{"formula": "LiBrF6", "sg": "R-3m, No. 166", "xc": "RS-DDH", "theoretical lowest direct bandgap [eV]": 6.866}
{"formula": "PuI2F4", "sg": "P-1, No. 2", "xc": "r2SCAN+rVV10", "DOS at EF with SOC [per eV per atom]": 0.66}
{"formula": "Mo3Al2Si4", "sg": "C2, No. 5", "xc": "r2SCAN", "reflectivity (450 nm) [%]": 47, "reflectivity (550 nm) [%]": 46, "reflectivity (633 nm) [%]": 46, "reflectivity (650 nm) [%]": 46}
{"formula": "Cu2HfS3", "sg": "C2/m, No. 12", "xc": "r2SCAN", "elastic stiffness C44 [GPa]": 8.9, "elastic stiffness C55 [GPa]": 31.4, "elastic stiffness C66 [GPa]": 25.1, "elastic stiffness C15 [GPa]": 23.5, "elastic stiffness C25 [GPa]": 15.2, "elastic stiffness C35 [GPa]": 20.3}
{"formula": "hexagonal Ge2Bi2Te5", "sg": "P-3m1, No. 164", "xc": "LDA", "theoretical band gap Eg [eV]": 0.62}
{"formula": "Rb3AgNi2Cl9", "sg": "P-3m1", "xc": "HSE06", "highest Ni on-site moment magnitude within atom-centered spheres [μB]": 1.62, "highest Ag on-site moment magnitude within atom-centered spheres [μB]": 0.26}
{"formula": "Cs2NaPuF6", "sg": "Fm-3m", "xc": "r2SCAN shifted to the HSE06 gap", "photon energy hν at the 10 per micron onset of direct absorption [eV]": 6.57, "α at 589 nm (direct transitions only) [per μm]": 0.00, "limiting efficiency of a 0.5-micrometre-thick solar cell based on the direct absorption spectrum [%]": 0.0}
{"formula": "magnesium thiogallate", "sg": "P-42m, No. 111", "xc": "r2SCAN", "average Bader volume per Mg atom [Å3]": 6.4, "average Bader volume per Ga atom [Å3]": 12.5, "average Bader volume per S atom [Å3]": 30.6}
{"formula": "V5B2HSe", "sg": "I4/mcm", "xc": "r2SCAN", "mass per unit volume [g/cc]": 6.51, "decomposition energy (negative if stable) [meV atom⁻¹]": 76, "atomization energy per atom [eV atom⁻¹]": 5.17, "N(EF) [per eV per atom]": 0.58}
{"formula": "LaRuGa3", "sg": "Pm-3m, No. 221", "xc": "r2SCAN", "real part of the dielectric function at 633 nm": 9.0, "absorptive part ε2 of the complex permittivity for 633 nm light": 14}
{"formula": "ScMn2B6", "sg": "Immm, No. 71", "case": "ferromagnetic (010) planes stacked antiferromagnetically", "xc": "MS1", "DOS within ~0.4 eV of EF [states/eV per atom]": 0.243, "largest local spin magnetic moment μ_spin [μB]": 1.805}
{"formula": "K2TlUSe4", "sg": "P2/m, No. 10", "xc": "r2SCAN+rVV10", "separation of the two highest valence bands in the VBM spin channel [eV]": 0.07}
{"formula": "AuAgIn3Sn", "sg": "Pmm2, No. 25", "case": "under 3 GPa pressure", "xc": "r2SCAN", "wavenumber of the lowest-lying optical phonon at the Brillouin zone centre (negative if imaginary) [cm⁻¹]": 49.55}
{"formula": "SnGe3O8", "sg": "Immm, No. 71", "case": "electron self-trapping", "xc": "r2SCAN", "remark": "no self-trapped carrier was found", "trapping energy E_trap [eV]": 0.00}
{"formula": "CrIr2", "sg": "I4/mmm, No. 139", "xc": "r2SCAN", "mass per unit volume [g/cc]": 17.53, "atomization energy per atom [eV atom⁻¹]": 6.09, "N(EF) [per eV per atom]": 0.847}
{"formula": "AgMg2InTe4", "sg": "I-42m, No. 121", "xc": "r2SCAN+rVV10", "volume [A^3/atom]": 33.4}
{"formula": "SrTe(100) on a CdZnTe2(100) [zincblende (110)] substrate, fit 2", "xc": "r2SCAN+rVV10", "work of separation per unit area [J m⁻²]": 0.309, "shortest nearest-neighbor distance across the interface [Å]": 2.96, "interfacial dipole energy [eV]": -1.09}
{"formula": "lanthanum cuprate", "sg": "Cmce, No. 64", "xc": "HSE06", "highest Cu on-site moment magnitude within atom-centered spheres [μB]": 0.68, "experimental value": "ordered moment 0.5 μB (for Cu, neutron diffraction)"}
{"formula": "La4Bi2O9", "sg": "P1, No. 1", "xc": "AMSET without the carriers' screening of phonons (r2SCAN's bands fitted to HSE06's, with spin-orbit coupling)", "μn at 900 K from AMSET [cm² V⁻¹ s⁻¹]": 0.0, "(S²σ)_max (n-type, T = 900 K, AMSET) [μW/(cm K²)]": 0.7, "Seebeck coefficient calculated with AMSET at 900 K and an electron concentration of 10¹⁹ cm⁻³ [μV/K]": -478, "peak dimensionless figure of merit for electron carriers at 900 K with an assumed phonon thermal conductivity κph": 0.06, "μe (AMSET, 900 K, second-best axis) [cm² V⁻¹ s⁻¹]": 0.0, "inverse electron lifetime due to polar phonons in the impurity-free crystal at 900 K [per ps]": 1228.5}
{"formula": "CoFe3S4", "sg": "I-42m, No. 121", "xc": "r2SCAN", "magnetization M [μB per atom]": 0.12}
{"formula": "Au2AgAl", "sg": "P4/mmm, No. 123", "xc": "r2SCAN", "elastic stiffness C11 [GPa]": 151, "elastic stiffness C12 [GPa]": 126, "elastic stiffness C13 [GPa]": 120, "elastic stiffness C33 [GPa]": 147, "elastic stiffness C44 [GPa]": 54.0, "elastic stiffness C66 [GPa]": 43.8}
{"formula": "Sr2YMoO6", "sg": "C2/m, No. 12", "xc": "r2SCAN+U", "elastic stiffness C44 [GPa]": 51.1, "elastic stiffness C55 [GPa]": 87.8, "elastic stiffness C66 [GPa]": 43.2, "elastic stiffness C15 [GPa]": 16.8, "elastic stiffness C25 [GPa]": -20.8, "elastic stiffness C35 [GPa]": -21.7}
{"formula": "MnFe15", "sg": "Pm-3m, No. 221", "xc": "r2SCAN", "partial DOS of Mn 3d states at EF per eV and Mn atom": 0.68, "partial DOS of Fe 3d states at EF per eV and Fe atom": 0.41}
{"formula": "Pd5Au6Zn", "sg": "Immm", "xc": "r2SCAN", "L* value": 80, "colour parameter a*": 1, "CIELAB b* (+ yellow, − blue)": 5, "C*ab": 5}
{"formula": "amorphous W67Si33", "xc": "r2SCAN", "remark": "a learned potential made the glass", "harmonic lattice specific heat CV at 100 K [J g⁻¹ K⁻¹]": 0.107, "harmonic lattice specific heat CV at 150 K [J g⁻¹ K⁻¹]": 0.136, "harmonic lattice specific heat CV at 200 K [J g⁻¹ K⁻¹]": 0.153, "harmonic lattice specific heat CV at 250 K [J g⁻¹ K⁻¹]": 0.164, "harmonic lattice specific heat CV at 300 K [J g⁻¹ K⁻¹]": 0.170, "harmonic lattice specific heat CV at 400 K [J g⁻¹ K⁻¹]": 0.178}
{"formula": "Ni14PtAu", "sg": "Amm2, No. 38", "xc": "r2SCAN", "3d-projected electron count per Ni site in the occupied bands": 8.8, "occupied Ni 3d band centre relative to EF [eV]": -2.25, "5d-projected electron count per Pt site in the occupied bands": 9.1, "occupied Pt 5d band centre relative to EF [eV]": -4.08, "5d-projected electron count per Au site in the occupied bands": 9.6, "occupied Au 5d band centre relative to EF [eV]": -5.81}
{"formula": "ZnTe", "sg": "F-43m", "case": "electrons", "xc": "r2SCAN+SOC", "(S²σ/τ)_max at T = 300 K subject to abs(S) ≥ 100 μV/K [×10¹⁰ W/(m K² s)]": 1.3, "(S²σ/τ)_max at T = 600 K subject to abs(S) ≥ 100 μV/K [×10¹⁰ W/(m K² s)]": 41}
{"formula": "CaAlNi4", "sg": "F-43m, No. 216", "xc": "r2SCAN", "wavenumber of the lowest-lying optical phonon at the Brillouin zone centre (negative if imaginary) [cm⁻¹]": 126.0}
{"formula": "half-Heusler YbPtSb", "xc": "r2SCAN", "closest Pt–Sb contact distance [Å]": 2.84, "closest Yb–Pt contact distance [Å]": 2.84}
{"formula": "Ca6Pt5Au (001)", "sg": "Immm, No. 71", "case": "7.3 Å thick", "xc": "HISS", "remark": "doubtful", "DOS within ~0.2 eV of EF [states/eV per atom]": 0.219}
{"formula": "Li3GaSiO5", "sg": "Pna21, No. 33", "xc": "r2SCAN", "remark": "without LO-TO splitting", "highest optical phonon frequency at Γ [cm⁻¹]": 1047}
{"formula": "orthorhombic TiNiSi", "sg": "Pnma", "xc": "HSE06+SOC", "Seebeck tensor component Saa at 300 K without doping [μV/K]": 13, "Seebeck tensor component Saa at 600 K without doping [μV/K]": 19, "Seebeck tensor component Saa at 900 K without doping [μV/K]": 5, "intrinsic Sbb(300 K) [μV/K]": -18, "intrinsic Sbb(600 K) [μV/K]": -21, "intrinsic Sbb(900 K) [μV/K]": -14}